DFT results

## orthorhombic O2 Th1 (Pnma)
r2SCAN results
net magnetization: 0.0 Bohr magnetons per atom

## orthorhombic O3 Rb3 Rh1 (Cmcm)
r2SCAN results
net magnetization: 0.0 Bohr magnetons per atom

## tetragonal Co1 Si1 Sr1 (P4/nmm)
r2SCAN+rVV10 results
net magnetization: 0.0 Bohr magnetons per atom

## TaNbB2O8 (I-4m2)
r2SCAN results
net magnetization: 0.0 Bohr magnetons per atom

## orthorhombic As1 K1 Zn1 (Pnma)
HSE06+D3 results
net magnetization: 0.0 Bohr magnetons per atom

## chalcopyrite AgInSe2 (I-42d)
r2SCAN+rVV10 results
net magnetization: 0.0 Bohr magnetons per atom

## FeNb2O6 (P42/mnm)
r2SCAN results
net magnetization: 0.0 Bohr magnetons per atom

## tetragonal Al1 Na1 S2 (I4̄m2)
r2SCANh results
net magnetization: 0.0 Bohr magnetons per atom

## tetragonal Mg4 Ni2 O8 Pt1 (I4/mmm)
r2SCAN+U results
net magnetization: 0.0 Bohr magnetons per atom

## KInTe (Cmcm)
HSEsol results
net magnetization: 0.0 Bohr magnetons per atom

## hexagonal Ag1 Mg1 Tb1 (P6̄2m)
PBE results
remark: 4f moments left out
net magnetization: 0.0 Bohr magnetons per atom

## cubic Cl6 Cs2 Re1 (Fm3̄m)
r2SCAN+rVV10 results
net magnetization: 0.0 Bohr magnetons per atom

## hexagonal N2 Nb1 Sc1 (P6₃/mmc)
r2SCAN results
net magnetization: 0.0 Bohr magnetons per atom

## orthorhombic Cu2 O4 W1 (Fmm2)
r2SCANh results
net magnetization: 0.0 Bohr magnetons per atom

## MnCrN2 (I-42d)
r2SCAN results
net magnetization: 0.0 Bohr magnetons per atom

## tetragonal Lu6 Os3 Y1 (P4mm)
r2SCAN results
net magnetization: 0.0 Bohr magnetons per atom

## monoclinic Ca1 H7 Rh1 (Cm)
r2SCAN results
net magnetization: 0.0 Bohr magnetons per atom

## rhombohedral Au3 P2 Pb2 (R3̄m)
r2SCAN results
net magnetization: 0.0 Bohr magnetons per atom

## tetragonal Bi2 Br1 O4 Tl1 (P4/mmm)
r2SCAN results
net magnetization: 0.0 Bohr magnetons per atom

## monoclinic Fe1 Hf1 O13 Ta4 (Cm)
PBE results
net magnetization: 0.2 Bohr magnetons per atom

## cubic Ge1 Ir2 Zn1 (Fm3̄m)
r2SCAN results
net magnetization: 0.0 Bohr magnetons per atom

## tetragonal Ni4 Si4 Sr1 (P4₂/nmc)
r2SCAN results
net magnetization: 0.0 Bohr magnetons per atom

## orthorhombic La1 Si2 Zr2 (Cmmm)
r2SCAN results
net magnetization: 0.0 Bohr magnetons per atom

## rhombohedral Ga1 Li1 Se2 (R32)
PBE results
net magnetization: 0.0 Bohr magnetons per atom